Calculations on Ca4MnTa3N8 [R-3m] with r²SCAN yield a states at Fermi level with spin-orbit coupling of 0.25 per eV per atom and a cohesive energy with spin-orbit coupling of 5.85 eV/atom.